Simulation summary

r²SCAN predicts that PdY₅Zn₄ in P4/mmm has an interband part of Im ε(ω) at a photon energy of 3 eV of 11 and an interband part of Im ε(ω) at a photon energy of 5 eV of 5.9.
r²SCAN+rVV10 predicts that NbSeS in P-3m1 has an interband part of Im ε(ω) at a photon energy of 3 eV of 10 and an interband part of Im ε(ω) at a photon energy of 5 eV of 9.6.
r²SCAN gives Ag₇F₂S₂ in C2/m an interband part of Im ε(ω) at a photon energy of 0.5 eV of 0.09, an interband part of Im ε(ω) at a photon energy of 0.75 eV of 0.32, an interband part of Im ε(ω) at a photon energy of 1 eV of 2.1, an interband part of Im ε(ω) at a photon energy of 1.25 eV of 3.6, an interband part of Im ε(ω) at a photon energy of 1.5 eV of 5.0 and an interband part of Im ε(ω) at a photon energy of 2 eV of 3.2.
r²SCAN gives Au6GaSn2 in C2/m an interband part of Im ε(ω) at a photon energy of 3 eV of 9.6 and an interband part of Im ε(ω) at a photon energy of 5 eV of 4.7.
r²SCAN gives NiSn₃Y in I4mm an interband part of Im ε(ω) at a photon energy of 0.5 eV of 65, an interband part of Im ε(ω) at a photon energy of 0.75 eV of 48, an interband part of Im ε(ω) at a photon energy of 1 eV of 47, an interband part of Im ε(ω) at a photon energy of 1.25 eV of 44, an interband part of Im ε(ω) at a photon energy of 1.5 eV of 43 and an interband part of Im ε(ω) at a photon energy of 2 eV of 29.
r²SCAN predicts that TlSr2CaCu2O7 in P4/mmm has an interband part of Im ε(ω) at a photon energy of 3 eV of 3.8 and an interband part of Im ε(ω) at a photon energy of 5 eV of 1.7.
r²SCAN predicts that CePt in Cmcm has an interband part of Im ε(ω) at a photon energy of 3 eV of 17 and an interband part of Im ε(ω) at a photon energy of 5 eV of 10.
r²SCAN+rVV10 gives RhIn6Bi2 in P-62m an interband part of Im ε(ω) at a photon energy of 3 eV of 15 and an interband part of Im ε(ω) at a photon energy of 5 eV of 4.1.
r²SCAN predicts that Ga₄IrLa₂Pd₃ in P-4m2 has an interband part of Im ε(ω) at a photon energy of 3 eV of 7.8 and an interband part of Im ε(ω) at a photon energy of 5 eV of 6.6.
r²SCAN gives IrLa₄Sn₃ in Pmm2 an interband part of Im ε(ω) at a photon energy of 0.5 eV of 44, an interband part of Im ε(ω) at a photon energy of 0.75 eV of 35, an interband part of Im ε(ω) at a photon energy of 1 eV of 27, an interband part of Im ε(ω) at a photon energy of 1.25 eV of 20, an interband part of Im ε(ω) at a photon energy of 1.5 eV of 17 and an interband part of Im ε(ω) at a photon energy of 2 eV of 16.
r²SCAN gives CoGeSn in F-43m an interband part of Im ε(ω) at a photon energy of 3 eV of 8.9 and an interband part of Im ε(ω) at a photon energy of 5 eV of 10.
r²SCAN predicts that ordered YGa₁.₅Al₁.₅ in R-3m has an interband part of Im ε(ω) at a photon energy of 0.5 eV of 100, an interband part of Im ε(ω) at a photon energy of 0.75 eV of 68, an interband part of Im ε(ω) at a photon energy of 1 eV of 53, an interband part of Im ε(ω) at a photon energy of 1.25 eV of 46, an interband part of Im ε(ω) at a photon energy of 1.5 eV of 41 and an interband part of Im ε(ω) at a photon energy of 2 eV of 31.
r²SCAN gives Mg6RhGa2 in P-62m an interband part of Im ε(ω) at a photon energy of 3 eV of 13 and an interband part of Im ε(ω) at a photon energy of 5 eV of 2.7.
r²SCAN gives Ag₄MgY₃ in P4/mmm an interband part of Im ε(ω) at a photon energy of 0.5 eV of 88, an interband part of Im ε(ω) at a photon energy of 0.75 eV of 44, an interband part of Im ε(ω) at a photon energy of 1 eV of 24, an interband part of Im ε(ω) at a photon energy of 1.25 eV of 14, an interband part of Im ε(ω) at a photon energy of 1.5 eV of 7.7 and an interband part of Im ε(ω) at a photon energy of 2 eV of 5.3.
r²SCAN gives Al₄CaZn₃ in P4/mmm an interband part of Im ε(ω) at a photon energy of 0.5 eV of 45, an interband part of Im ε(ω) at a photon energy of 0.75 eV of 37, an interband part of Im ε(ω) at a photon energy of 1 eV of 30, an interband part of Im ε(ω) at a photon energy of 1.25 eV of 22, an interband part of Im ε(ω) at a photon energy of 1.5 eV of 19 and an interband part of Im ε(ω) at a photon energy of 2 eV of 27.
r²SCAN predicts that Ag₄Mg₂SrZn in R-3m has an interband part of Im ε(ω) at a photon energy of 0.5 eV of 53, an interband part of Im ε(ω) at a photon energy of 0.75 eV of 47, an interband part of Im ε(ω) at a photon energy of 1 eV of 31, an interband part of Im ε(ω) at a photon energy of 1.25 eV of 23, an interband part of Im ε(ω) at a photon energy of 1.5 eV of 16 and an interband part of Im ε(ω) at a photon energy of 2 eV of 12.